Compound; Space group; Case; experimental value; Theory; Result
Cr3MoSe8; Pm; -; -; r²SCAN+rVV10; "vibrational contribution to the entropy at 50 K 31 J/(mol K); vibrational contribution to the entropy at 100 K 113 J/(mol K); vibrational contribution to the entropy at 200 K 262 J/(mol K); vibrational contribution to the entropy at 298 K 367 J/(mol K); vibrational contribution to the entropy at 600 K 568 J/(mol K); vibrational contribution to the entropy at 1000 K 719 J/(mol K)"
orthorhombic PtCu₂Au₂; Cmmm; -; -; r2SCAN; "E_hull 16 meV per atom; E_coh 4.15 eV atom⁻¹; total density of states (TDOS) at E_F 0.32 per eV per atom; unenhanced Sommerfeld coefficient γ 3.85 mJ/(mol K²); density 15.86 g/cm^3; spin-orbit-corrected formation energy per atom -0.090 eV atom⁻¹"
orthorhombic TiMoB; Cmcm; -; -; r²SCAN, harmonic; "upper bound over lower bound of the lowest forbidden phonon frequency range (DFT-r2SCAN, 1 if there is none) 1.33; E_ZPE (r2SCAN) 66.3 meV per atom; r²SCAN-calculated S_vib at 298 K 53.7 J/(mol K)"
Be2SnGeAs4; I-4; -; -; r2SCAN; "vibrational contribution to the entropy at 50 K 20.8 J/(mol K); vibrational contribution to the entropy at 100 K 68.0 J/(mol K); vibrational contribution to the entropy at 200 K 154.4 J/(mol K); vibrational contribution to the entropy at 298 K 219.2 J/(mol K); vibrational contribution to the entropy at 600 K 347.2 J/(mol K); vibrational contribution to the entropy at 1000 K 447.2 J/(mol K)"
cubic perovskite BaNbO3; Pm-3m; -; -; PBEsol+DMFT; Sommerfeld coefficient γ 4.425 mJ/(mol K²)
Ba5B4TeO14; P4/mnc; -; -; r2SCAN; "vibrational contribution to the entropy at 50 K 62 J/(mol K); vibrational contribution to the entropy at 100 K 175 J/(mol K); vibrational contribution to the entropy at 200 K 370 J/(mol K); vibrational contribution to the entropy at 298 K 521 J/(mol K); vibrational contribution to the entropy at 600 K 852 J/(mol K); vibrational contribution to the entropy at 1000 K 1133 J/(mol K)"
hexagonal Ti₄NiGaN₂; P6̄m2; -0.5% uniaxial strain along [1-100]; -; PBEsol+DMFT; Sommerfeld coefficient γ 16.360 mJ/(mol K²)
Cu3Au-type HfRh₃; -; -; Sommerfeld coefficient 10.16 mJ/(mol K²) (Cu3Au type, annealed 3 h at 1700 °C, low-temperature specific heat); PBEsol+DMFT; Sommerfeld coefficient γ 8.540 mJ/(mol K²)
SrRu2Sn3; Cmcm; -; -; r2SCAN; "E_hull 97 meV per atom; E_coh 4.28 eV atom⁻¹; total density of states (TDOS) at E_F 0.56 per eV per atom; unenhanced Sommerfeld coefficient γ 7.86 mJ/(mol K²); density 8.00 g/cm^3; spin-orbit-corrected formation energy per atom -0.255 eV atom⁻¹"
CaCuZnGe2; I-4m2; -; -; r2SCAN; "E_hull 0.0 meV per atom; E_coh 3.46 eV atom⁻¹; total density of states (TDOS) at E_F 0.19 per eV per atom; unenhanced Sommerfeld coefficient γ 2.25 mJ/(mol K²); density 5.79 g/cm^3"
RuIr2Sn7; Fmm2; -; -; r2SCAN; "E_hull 0.0 meV per atom; E_coh 4.58 eV atom⁻¹; total density of states (TDOS) at E_F 0.29 per eV per atom; unenhanced Sommerfeld coefficient γ 6.9 mJ/(mol K²); density 10.49 g/cm^3; spin-orbit-corrected formation energy per atom -0.231 eV atom⁻¹"
trigonal MoSiO₂; P3m1; at 4 GPa; -; PBEsol+DMFT; Sommerfeld coefficient γ 3.192 mJ/(mol K²)
6H-Ba₃YRu₂O₉; -; -; -; r2SCAN; "isochoric heat capacity C_V at T = 50 K 74 J/(mol K); isochoric heat capacity C_V at T = 100 K 158 J/(mol K); isochoric heat capacity C_V at T = 200 K 258 J/(mol K); isochoric heat capacity C_V at T = 298 K 306 J/(mol K); isochoric heat capacity C_V at T = 600 K 354 J/(mol K); isochoric heat capacity C_V at T = 1000 K 366 J/(mol K)"
orthorhombic Ca₂NiCuGa; Imm2; -; -; r2SCAN; "E_hull 17 meV per atom; E_coh 3.42 eV atom⁻¹; total density of states (TDOS) at E_F 0.56 per eV per atom; unenhanced Sommerfeld coefficient γ 6.65 mJ/(mol K²); density 4.54 g/cm^3"
CrTi3S6; P-31c; -; Cr0.3333TiS2 (alloy): Sommerfeld coefficient 70 mJ/(mol K²); r2SCAN; "E_hull 2 meV per atom; E_coh 5.02 eV atom⁻¹; total density of states (TDOS) at E_F 0.42 per eV per atom; unenhanced Sommerfeld coefficient γ 10.0 mJ/(mol K²); density 3.64 g/cm^3"
rhombohedral Y₃ScAl₈; R3m; -; -; r2SCAN; "E_hull 7 meV per atom; E_coh 4.32 eV atom⁻¹; total density of states (TDOS) at E_F 0.57 per eV per atom; unenhanced Sommerfeld coefficient γ 16.1 mJ/(mol K²); density 3.71 g/cm^3"
tetragonal In₃SbSe₂; I4/mmm; -; -; r²SCAN+rVV10; "E_hull 64 meV per atom; E_coh 3.13 eV atom⁻¹; total density of states (TDOS) at E_F 0.30 per eV per atom; unenhanced Sommerfeld coefficient γ 4.26 mJ/(mol K²); density 6.73 g/cm^3; spin-orbit-corrected formation energy per atom -0.437 eV atom⁻¹"
cubic YMgHg₂; Fm3̄m; -; -; r2SCAN; "E_hull 0.0 meV per atom; E_coh 2.21 eV atom⁻¹; total density of states (TDOS) at E_F 0.29 per eV per atom; unenhanced Sommerfeld coefficient γ 2.76 mJ/(mol K²); density 9.43 g/cm^3; spin-orbit-corrected formation energy per atom -0.582 eV atom⁻¹"
BaGa3Al4; P4/mmm; -; -; r2SCAN; "E_hull 32 meV per atom; E_coh 3.38 eV atom⁻¹; total density of states (TDOS) at E_F 0.18 per eV per atom; unenhanced Sommerfeld coefficient γ 3.36 mJ/(mol K²); density 4.49 g/cm^3"
cubic HfNi₇; Fm3̄m; -; -; r2SCAN; "E_hull 127 meV per atom; E_coh 4.99 eV atom⁻¹; total density of states (TDOS) at E_F 0.93 per eV per atom; unenhanced Sommerfeld coefficient γ 17.44 mJ/(mol K²); density 10.52 g/cm^3; spin-orbit-corrected formation energy per atom -0.127 eV atom⁻¹"
B20 RhSi; P2₁3; -; -; r2SCAN; "lowest optical-branch frequency at the BZ center (negative for an imaginary mode) 113.0 cm-1; mean linear expansion coefficient α at 300 K 9.120 10⁻⁶/K; average Grüneisen parameter at 300 K 2.354; C_p at 300 K 45.18 J/(mol K); entropy S at T = 298.15 K 50.54 J/(mol K)"
TlPbCo2Br8; R-3; -; -; r²SCAN+U+rVV10; "E_hull 120 meV per atom; total density of states (TDOS) at E_F 0.66 per eV per atom; unenhanced Sommerfeld coefficient γ 18.6 mJ/(mol K²); density 5.25 g/cm^3; spin-orbit-corrected formation energy per atom -0.627 eV atom⁻¹"
trigonal ZnS; P3m1; -; ZnS (phase not stated): heat capacity 47.8 J/(mol K) (300 K); r2SCAN; "isochoric heat capacity C_V at T = 50 K 11.6 J/(mol K); isochoric heat capacity C_V at T = 100 K 25.4 J/(mol K); isochoric heat capacity C_V at T = 200 K 40.2 J/(mol K); isochoric heat capacity C_V at T = 298 K 45.0 J/(mol K); isochoric heat capacity C_V at T = 600 K 48.6 J/(mol K); isochoric heat capacity C_V at T = 1000 K 49.4 J/(mol K)"
tetragonal Ba₂Ag₃AuGa₄; P4̄m2; -; -; r2SCAN; "E_hull 67 meV per atom; E_coh 3.12 eV atom⁻¹; total density of states (TDOS) at E_F 0.57 per eV per atom; unenhanced Sommerfeld coefficient γ 13.5 mJ/(mol K²); density 7.63 g/cm^3; spin-orbit-corrected formation energy per atom -0.376 eV atom⁻¹"